Simulation summary

## intermetallic GdHg3 (space group P6_3/mmc)
DFT (r2SCAN) results
volume per atom: 23.9 Å³/atom